DFT results

AgMnLaGe2 (I-4m2) by r²SCAN → imaginary part of the interband dielectric function at 0.5 eV 12, imaginary part of the interband dielectric function at 0.75 eV 30, imaginary part of the interband dielectric function at 1 eV 32, imaginary part of the interband dielectric function at 1.25 eV 20, imaginary part of the interband dielectric function at 1.5 eV 17, imaginary part of the interband dielectric function at 2 eV 17
Os2U (P63/mmc) by r²SCAN → imaginary part of the interband dielectric function at 0.5 eV 116, imaginary part of the interband dielectric function at 0.75 eV 89, imaginary part of the interband dielectric function at 1 eV 66, imaginary part of the interband dielectric function at 1.25 eV 49, imaginary part of the interband dielectric function at 1.5 eV 42, imaginary part of the interband dielectric function at 2 eV 37
Al3PtCa (Pnma) by r²SCAN → imaginary part of the interband dielectric function at 0.5 eV 45, imaginary part of the interband dielectric function at 0.75 eV 55, imaginary part of the interband dielectric function at 1 eV 41, imaginary part of the interband dielectric function at 1.25 eV 28, imaginary part of the interband dielectric function at 1.5 eV 22, imaginary part of the interband dielectric function at 2 eV 18
Sn5Ga2Sr5 (C2/m) by r²SCAN → imaginary part of the interband dielectric function at 0.5 eV 18, imaginary part of the interband dielectric function at 0.75 eV 16, imaginary part of the interband dielectric function at 1 eV 22, imaginary part of the interband dielectric function at 1.25 eV 19, imaginary part of the interband dielectric function at 1.5 eV 19, imaginary part of the interband dielectric function at 2 eV 17
Ag4ScCa (Cmmm) by r²SCAN → imaginary part of the interband dielectric function at 0.5 eV 28, imaginary part of the interband dielectric function at 0.75 eV 18, imaginary part of the interband dielectric function at 1 eV 18, imaginary part of the interband dielectric function at 1.25 eV 20, imaginary part of the interband dielectric function at 1.5 eV 18, imaginary part of the interband dielectric function at 2 eV 16
Pt2YLaSi2 (P-3m1) by r²SCAN → imaginary part of the interband dielectric function at 3 eV 6.7, imaginary part of the interband dielectric function at 5 eV 7.0
SnZr4C2Te (P-6m2) by r²SCAN → imaginary part of the interband dielectric function at 0.5 eV 33, imaginary part of the interband dielectric function at 0.75 eV 42, imaginary part of the interband dielectric function at 1 eV 32, imaginary part of the interband dielectric function at 1.25 eV 23, imaginary part of the interband dielectric function at 1.5 eV 20, imaginary part of the interband dielectric function at 2 eV 13
In4PdYb (Cmcm) by r²SCAN → imaginary part of the interband dielectric function at 0.5 eV 116, imaginary part of the interband dielectric function at 0.75 eV 57, imaginary part of the interband dielectric function at 1 eV 38, imaginary part of the interband dielectric function at 1.25 eV 38, imaginary part of the interband dielectric function at 1.5 eV 33, imaginary part of the interband dielectric function at 2 eV 26
Al2Au4Y3 (C2/m) by r²SCAN → imaginary part of the interband dielectric function at 3 eV 7.2, imaginary part of the interband dielectric function at 5 eV 8.7
MgPt2In2 (Pmmn) by r²SCAN → imaginary part of the interband dielectric function at 3 eV 7.6, imaginary part of the interband dielectric function at 5 eV 5.1
Al4Rh2Li3 (P-3m1) by r²SCAN → imaginary part of the interband dielectric function at 3 eV 4.8, imaginary part of the interband dielectric function at 5 eV 6.9
AlRu6Si5 (Immm) by r²SCAN → imaginary part of the interband dielectric function at 3 eV 14, imaginary part of the interband dielectric function at 5 eV 7.6
Zn2RhMg (I4/mmm) by r²SCAN → imaginary part of the interband dielectric function at 3 eV 13, imaginary part of the interband dielectric function at 5 eV 8.2
Pd2Ni5Fe (I4/mmm) by r²SCAN → imaginary part of the interband dielectric function at 3 eV 12, imaginary part of the interband dielectric function at 5 eV 5.2
La4PdZn (F-43m) by r²SCAN → imaginary part of the interband dielectric function at 0.5 eV 103, imaginary part of the interband dielectric function at 0.75 eV 75, imaginary part of the interband dielectric function at 1 eV 59, imaginary part of the interband dielectric function at 1.25 eV 43, imaginary part of the interband dielectric function at 1.5 eV 34, imaginary part of the interband dielectric function at 2 eV 19
Pd5La2Ge (I4mm) by r²SCAN → imaginary part of the interband dielectric function at 3 eV 13, imaginary part of the interband dielectric function at 5 eV 8.9